{"compound": "Rb2CuFeCl6", "space_group": "I4/mmm", "method": "r²SCAN+U+rVV10", "total magnetic moment [μB per formula unit]": 3.0}
{"compound": "LuRu2Si2", "space_group": "I4/mmm", "method": "r²SCAN", "magnetic moment [μB/formula unit]": 0.00}
{"compound": "Ga₂KN₅", "space_group": "Cmc2₁", "method": "r²SCAN", "total spin moment [μB per formula unit]": 0.00}
{"compound": "L10 TiGa", "space_group": "P4/mmm", "method": "r²SCAN", "total magnetic moment [μB/formula unit]": 0.00}
{"compound": "CoPt₂Rh₆", "space_group": "C2/m", "method": "r²SCAN", "magnetic moment [μB/formula unit]": 4.67}
{"compound": "Bi4SnTe7", "space_group": "P-3m1", "method": "rev-vdW-DF2", "total spin moment per formula unit [μB]": 0.00}
{"compound": "WNCl2", "space_group": "Imm2", "method": "r²SCAN+U+rVV10", "total magnetic moment [μB per formula unit]": 0.00}
{"compound": "Sc4Ga2N", "space_group": "I4/mmm", "method": "r²SCAN+rVV10", "net magnetic moment [μB/formula unit]": 0.00}